MS1 predicts that cubic Ba2IrZnO6 (space group Fm-3m) (remark: other calculations of this phase find no net moment) has a magnetic moment per formula unit of 2.99 μB. DFT (PBE) gives Lu2Ru (space group I4/mcm) a magnetic moment per formula unit of 0.00 μB. DFT (PBEsol) predicts that cubic CaRuO$_3$ (remark: doubtful; another spin order may be lower) has a magnetic moment per formula unit of 1.45 μB. DFT (r2SCAN) predicts that MnZn (space group P4/nmm) has a magnetic moment per formula unit of 0.00 μB. r2SCAN+rVV10 gives Rb$_4$MgBr$_6$ (space group R$\bar{3}$c) a magnetic moment per formula unit of 0.00 μB. optB86b-vdW predicts that K$_2$CuCl$_5$ (space group I4mm) has a magnetic moment per formula unit of 0.00 μB. DFT (r2SCAN) predicts that Ni3Ga2Al (space group P6/mmm) has a magnetic moment per formula unit of 0.00 μB. vdW-DF3-opt2 gives YSe$_2$S (space group Cmcm) a magnetic moment per formula unit of 0.00 μB. r2SCAN+U predicts that YCoB2O6 (space group P-1) has a magnetic moment per formula unit of 0.00 μB. r2SCAN+rVV10 gives Cu$_3$Ge$_2$Sb$_5$ (space group I$\bar{4}$3m) a magnetic moment per formula unit of 0.00 μB. DFT (r2SCAN) predicts that Be8Ni8Cr14UO40 (space group P2/m) has a magnetic moment per formula unit of 14.00 μB. r2SCAN+rVV10 predicts that Ca$_3$PdN (space group Pm$\bar{3}$m) has a magnetic moment per formula unit of 0.00 μB. r2SCAN+U gives Mn$_2$VF$_6$ (space group C2/m) a magnetic moment per formula unit of 0.00 μB. DFT (r2SCAN) predicts that MgTi$_4$N$_2$ (space group R$\bar{3}$m) has a magnetic moment per formula unit of 0.00 μB. DFT (PBE) gives CrSeCl (space group I4$_1$md) a magnetic moment per formula unit of 3.0 μB. r2SCAN+rVV10 gives CoGeMoSe6 (space group Pnma) a magnetic moment per formula unit of 0.00 μB. DFT (r2SCAN) gives MgPdTe (space group F$\bar{4}$3m) a magnetic moment per formula unit of 0.00 μB. DFT (r2SCAN) gives Ba24Pt3Ti20GeO72 (space group P3m1) a magnetic moment per formula unit of 0.00 μB. DFT (PBEsol) predicts that CdCl2-type CoCl$_2$ (remark: in its own antiferromagnetic order) has a magnetic moment per formula unit of 0.00 μB. hybrid DFT (HSE06) gives CuIn$_2$O$_4$ (space group Fd$\bar{3}$m) (remark: another spin order may be lower) a magnetic moment per formula unit of 1.00 μB. DFT (r2SCAN) predicts that Ca$_7$GaTa$_{32}$O$_{88}$ (space group P1) (remark: the magnetic order is undecided) has a magnetic moment per formula unit of 1.00 μB. DFT (r2SCAN) predicts that CaLa$_2$MnO$_6$ (space group R$\bar{3}$) (remark: other calculations of this phase find no net moment) has a magnetic moment per formula unit of 3.0 μB. DFT (r2SCAN) gives LaRhN (space group P4/mmm) a magnetic moment per formula unit of 0.00 μB. r2SCAN+rVV10 predicts that BiIn$_2$S$_4$ (space group Imma) has a magnetic moment per formula unit of 0.00 μB. PBE+U gives Sr$_4$Co$_6$SeO$_{16}$ (space group Fmm2) a magnetic moment per formula unit of 0.00 μB. DFT (r2SCAN) gives Ag$_2$TiCrS$_4$ (space group P2/m) (remark: doubtful; another spin order may be lower) a magnetic moment per formula unit of 2.01 μB. r2SCAN+rVV10 gives TlHf$_2$Te$_4$ (space group C2/m) a magnetic moment per formula unit of 0.00 μB. DFT (r2SCAN) gives VW$_4$C$_5$ (space group P$\bar{6}$m2) a magnetic moment per formula unit of 0.00 μB. DFT (r2SCAN) gives K$_{24}$Ag$_7$SbF$_{48}$ (space group P$\bar{1}$) (remark: the magnetic order is undecided) a magnetic moment per formula unit of 10.00 μB. DFT (PBEsol) gives Ag$_5$Ge (space group R32) a magnetic moment per formula unit of 0.00 μB. r2SCAN+rVV10 predicts that Ag$_3$AsSe$_4$ (space group Pmn2$_1$) has a magnetic moment per formula unit of 0.00 μB. DFT (r2SCAN) gives Cu$_2$Al$_6$O$_5$(BO$_3$)$_4$ (space group Cm) a magnetic moment per formula unit of 0.00 μB.